Computed values

r²SCAN+rVV10 run on Nd3(OH)9·4H2O in P2_1/m, #11 finished: unit cell volume = 557.7 Å³, number of formula units Z = 2
r²SCAN+rVV10 run on InCuSiSe4 in I-4, #82 finished: unit cell volume (14 atoms) = 344.8 Å³
PBE+D3(BJ) run on Al2InB3N6 in Amm2, #38 finished: unit cell volume (Z = 2) = 249.5 Å³, volume per atom = 10.40 Å³
r²SCAN+rVV10 run on Bi2Na8Te in Immm, #71 finished: unit cell volume (22 atoms) = 627.9 Å³
r²SCAN+SOC run on W5Nb3 in Pmm2, #25 finished: unit cell volume (8 atoms) = 134.9 Å³
PET-OMat-S (machine-learned potential) run on Zr2HfN3 in P6_3/mmc, #194 finished: volume of the conventional unit cell = 144.1 Å³, number of atoms in the cell = 12, volume per atom = 12.01 Å³
PBE run on IrTiSi2 in Pmn2_1, #31 finished: volume of the unit cell = 114.2 Å³, number of atoms in the cell = 8
r²SCAN+rVV10 run on Sc2InTe4 in Cmcm finished: unit cell volume (Z = 4) = 819.8 Å³